DFT-PBEsol gives CoGe2 in Cmce (-1.5% biaxial strain parallel to (100)) a softest optical mode frequency at q = 0 (negative if unstable) of 116.7 cm⁻¹. r2SCAN+rVV10 gives a tetragonal CdGeAs2(101)/tetragonal AgInSe2(101) stack, coincidence cell 2 (remark: this method missed its lab check) a ΔE_v (CdGeAs2 relative to AgInSe2) of 0.69 eV and a ΔE_c (CdGeAs2 relative to AgInSe2) of 0.46 eV. DFT (r2SCAN) gives ScPt7Si2 in I4/mmm an electric field gradient (EFG) V_zz at scandium nuclei of -0.22 ×10²¹ V/m², an EFG asymmetry (Sc) of 0.00, a magnitude of C_Q(Sc) of 1.16 MHz, a position of the highest-frequency peak in the scandium NQR spectrum of 0.248 MHz and an EFG asymmetry (Si) of 0.00. DFT-PBEsol gives LuTaS4 in P2/c a softest optical mode frequency at q = 0 (negative if unstable) of 65.85 cm⁻¹. DFT (r2SCAN) predicts that BaCuBS3 in C2/m has an elastic stiffness constant C11 of 57.1 GPa, an elastic stiffness constant C12 of 19.6 GPa, an elastic stiffness constant C13 of 11.1 GPa, an elastic stiffness constant C22 of 102 GPa, an elastic stiffness constant C23 of 18.8 GPa and an elastic stiffness constant C33 of 69.3 GPa. DFT (r2SCAN) predicts that a PtS(0 0 1) slab in P4_2/mmc (top layer a half layer of Pt, then S) has a mean tensile surface stress (τ_11 + τ_22)/2 of -1.8 N/m. r2SCAN+rVV10 gives defect chalcopyrite CdIn2Te4 in I-4 (calculated at 300 K) a median free path of the heat carriers of 54 nm, a median group velocity of heat-carrying phonons of 1.4 km/s and a thermal-conductivity-weighted median phonon lifetime of 35 ps. r2SCAN+rVV10 gives C28H26Si2 in P-1 a hole band mass in a direction inclined at 16° to [100] of 3.7 m_0 and a hole effective mass at 20° from the normal to the ac plane of 9.8 m_0. r2SCAN with HSE06 band edges predicts that a Tm substitutional on La (Tm_La) in H-LaBO3 (defect formation energy minimized over growth conditions) (remark: further charges may be stable) has a defect formation energy of the -2 charge state for E_F at the valence band edge of 11.95 eV. r2SCAN + spin-orbit coupling predicts that holes in PtGeSe3 in C2/m (remark: The undoped crystal's own electrons and holes change the coefficient by 10 μV/K or more up to 10¹⁸ per cm³ at 900 K, and the second set's often at heavier doping and lower temperature too. Those values hang on the gap, and on giving electrons and holes the same relaxation time. r2SCAN usually makes a gap too narrow. HSE06 gives these bands a gap of 1.34 eV) has a 300 K Seebeck coefficient when doped to 1e+18 carriers per cubic centimeter of 490 μV/K, a 300 K Seebeck coefficient when doped to 1e+19 carriers per cubic centimeter of 294 μV/K, a 300 K Seebeck coefficient when doped to 1e+20 carriers per cubic centimeter of 116 μV/K and a 300 K Seebeck coefficient when doped to 1e+21 carriers per cubic centimeter of 24 μV/K. r2SCAN+rVV10 with HSE06 band edges gives a F substitutional on S (F_S) in SbPS4 in P-1 (Wyck. 2i, x/a = 0.24, y/b = 0.63, z/c = 0.66) an E_ZPL (electron capture, initial charge 0) of 1.48 eV and an E_rel (e⁻ capture at q = 0) of 1.37 eV. HSEsol predicts that GaP has a theoretical minimum direct energy gap of 2.84 eV, a theoretical E_g (with SOC) of 2.10 eV, a density ρ of 4.19 g/cm3 and a decomposition energy (negative if stable) of -427 meV atom⁻¹. In the lab, it shows a smallest direct gap of 2.8 eV (zincblende, 0 K), a band gap of 2.25 eV (zincblende, indirect) and a density of 4.125 g/cm³ (polycrystal, pycnometer). DFT (r2SCAN) predicts that Ir-193 Mossbauer data on Ba3Ir2Zn in P2_1/c has a site-averaged isomer shift δ_IS (rel. to Ir metal) of 1.87 mm/s. hybrid DFT (HSE06) predicts that KGa2VO6 in C2/c has a theoretical minimum direct energy gap of 4.61 eV and a theoretical E_g (with SOC) of 4.58 eV. Tersoff (force field) gives zincblende SiGe (+1.2% shear, axes [001] and [110]) a softest optical mode frequency at q = 0 (negative if unstable) of 443.3 cm⁻¹. r2SCAN + spin-orbit coupling gives n-type carriers in BaTaVO6 in P3 (remark: The electrons are so heavy that they may hop rather than move in bands, which the calculation assumes) a max. power factor/τ (T = 300 K) of 8.4 ×10¹⁰ W/(m K² s), a max. power factor/τ (T = 600 K) of 7.5 ×10¹⁰ W/(m K² s) and a max. power factor/τ (T = 900 K) of 6.5 ×10¹⁰ W/(m K² s).